With PET-MAD-S 1.6 (machine-learned potential), we obtain for LaAuN [P4/nmm] a wavenumber of the lowest-lying optical phonon at the Brillouin zone centre (negative if imaginary) of 71.14 cm⁻¹. Calculations on CsRbH2I4 [I422] with PBEsol yield a wavenumber of the lowest-lying optical phonon at the Brillouin zone centre (negative if imaginary) of 19.61 cm⁻¹, a relative permittivity ε_r (electronic contribution, averaged over directions) of 3.438, a long-wavelength refractive index n_∞ averaged over polarisation directions of 1.854 and a birefringence Δn (n_e − n_o) of -0.266. Calculations on TiTa5W6 [Immm] with EAM (force field) yield a wavenumber of the lowest-lying optical phonon at the Brillouin zone centre (negative if imaginary) of 81.66 cm⁻¹. Calculations on Co2ZnSi2 [P4/mbm] with PBEsol yield a wavenumber of the lowest-lying optical phonon at the Brillouin zone centre (negative if imaginary) of -28.02 cm⁻¹. Calculations on InGa3N3Sb [Pm] with r2SCAN yield a wavenumber of the lowest-lying optical phonon at the Brillouin zone centre (negative if imaginary) of 68.11 cm⁻¹. With MACE-MPA-0 (machine-learned potential), we obtain for LuInNb2O8 [Cm] a wavenumber of the lowest-lying optical phonon at the Brillouin zone centre (negative if imaginary) of 57.10 cm⁻¹. With PBEsol, we obtain for 6H-SiC (biaxial ε_∥ = +2.4%, (0001) plane) a wavenumber of the lowest-lying optical phonon at the Brillouin zone centre (negative if imaginary) of 139.6 cm⁻¹, an average lattice thermal conductivity at 300 K of 244.1 W m⁻¹ K⁻¹, a phonon thermal conductivity perpendicular to the c-axis at 300 K of 276.0 W m⁻¹ K⁻¹, a phonon thermal conductivity along the c-axis at 300 K of 180.4 W m⁻¹ K⁻¹ and a κ_l,avg (300 K, no isotope scattering) of 269.1 W m⁻¹ K⁻¹. Experimentally, SiC (6H, P63mc) has a thermal conductivity of 4.9 W/(cm K) (293 K, doping 1e17 cm-3) and a thermal conductivity of 4.9 W/(cm K) (single crystal, in the basal plane, 300 K, n-type, N impurity 1e17 per cm3, longitudinal heat flow). Experimentally, unstrained SiC (6H, P63mc) has a thermal conductivity of 273 W/(m K) (single crystal, along c, 300 K, semi-insulating). With MACE-MPA-0 (machine-learned potential), we obtain for PbZn3O4 [P-4m2] a wavenumber of the lowest-lying optical phonon at the Brillouin zone centre (negative if imaginary) of 48.15 cm⁻¹. With r2SCAN, we obtain for Ag2ZnGeS3Te [Cm] a wavenumber of the lowest-lying optical phonon at the Brillouin zone centre (negative if imaginary) of 44.02 cm⁻¹. Calculations on HfCuSi2 [P4/nmm] (biaxial ε_∥ = -1.2%, (001) plane) with HSE06 yield a wavenumber of the lowest-lying optical phonon at the Brillouin zone centre (negative if imaginary) of 109.7 cm⁻¹. With r2SCAN, we obtain for Ruddlesden-Popper Ba2SnO4 a wavenumber of the lowest-lying optical phonon at the Brillouin zone centre (negative if imaginary) of 90.64 cm⁻¹, an average lattice thermal conductivity at 300 K of 5.850 W m⁻¹ K⁻¹, a phonon thermal conductivity perpendicular to the c-axis at 300 K of 6.487 W m⁻¹ K⁻¹, a phonon thermal conductivity along the c-axis at 300 K of 4.578 W m⁻¹ K⁻¹ and a κ_l,avg (300 K, no isotope scattering) of 5.881 W m⁻¹ K⁻¹. With rVV10, we obtain for Ge2TeSe4S2 [C2] (-1% uniaxial strain along [010]) a wavenumber of the lowest-lying optical phonon at the Brillouin zone centre (negative if imaginary) of 56.05 cm⁻¹.